DFT results

Within DFT-PBEsol, anticotunnite Na2S is found to have a conventional cell volume of 252.1 Å³ and a number of atoms in the cell of 12.
CuMn2NbO6 [R3, rhombohedral] was studied in CHGNet 0.3.0 (machine-learned potential), where its conventional cell volume (hexagonal axes) equals 352.9 Å³ and its number of atoms in the cell equals 30.
Y2C electride was studied in BEEF-vdW, where its conventional cell volume (hexagonal axes, Z = 3) equals 206.2 Å³.
MgZrNi2Bi2 [I-42d] was studied in DFT-PBEsol, where its conventional cell volume equals 472.7 Å³ and its number of formula units Z equals 4.
Within DFT-r2SCAN, TiRhCu2 [P4/nmm, tetragonal] is found to have a conventional cell volume (Z = 2) of 106.5 Å³.
Ba8Ga3FeSe4 [Cm, monoclinic] was studied in DFT-PBEsol, where its conventional cell volume (32 atoms) equals 1134 Å³.
MnO(OH) [Cc, monoclinic] was studied in r2SCAN+U+rVV10, where its conventional cell volume equals 147.5 Å³, its number of atoms in the cell equals 16 and its volume per atom equals 9.220 Å³.
Hf2AlN [R-3m, rhombohedral] was studied in DFT-PBEsol, where its conventional cell volume (hexagonal axes, 12 atoms) equals 185.2 Å³ and its volume per atom equals 15.43 Å³.
Within DFT-r2SCAN, IrPt2Al3 [Cmmm, orthorhombic] is found to have a conventional cell volume (12 atoms) of 169.4 Å³.
Sb2TaOsO8 [I-4, tetragonal] was studied in DFT-PBE, where its conventional cell volume equals 311.9 Å³ and its number of formula units Z equals 2.
LiLa2AuO2Te2 [P-4m2, tetragonal] was studied in DFT-PBEsol, where its conventional cell volume (Z = 1) equals 167.2 Å³.
Fe3GaSi2 [P4/mmm, tetragonal] was studied in PET-OMat-S (machine-learned potential), where its conventional cell volume equals 65.95 Å³, its number of atoms in the cell equals 6 and its volume per atom equals 10.99 Å³.
CoP [Pnma, orthorhombic] was studied in HSE06+D3, where its conventional cell volume equals 85.12 Å³, its number of atoms in the cell equals 8 and its volume per atom equals 10.64 Å³.
Y2TeS [R3m, rhombohedral] was studied in DFT-HSE06, where its conventional cell volume (hexagonal axes, 12 atoms) equals 296.0 Å³.
IrI3 [C2/m, monoclinic] was studied in r2SCAN+rVV10, where its conventional cell volume equals 524.3 Å³ and its number of atoms in the cell equals 16.
Within DFT-HSE06, Y2ScN3 [P-3m1] is found to have a conventional cell volume of 80.70 Å³ and a number of formula units Z of 1.